Computed values

Q: What does LDA give for PbFe2SnO6 (P4/mmm)?
A: The unit cell volume (10 atoms) is 104.4 Å³ and the volume per atom is 10.44 Å³.

Task: estimate the rev-vdW-DF2 result for PaMoBe4 (P-6m2).
Answer: unit cell volume 150.1 Å³, number of formula units Z 2 and volume per atom 12.51 Å³

Task: estimate the SevenNet-l3i5 (machine-learned potential) result for NiAu (C2/m).
Answer: unit cell volume 116.6 Å³ and number of formula units Z 4

Q: What does LDA give for D1a WNi4?
A: The unit cell volume (10 atoms) is 109.7 Å³ and the volume per atom is 10.97 Å³.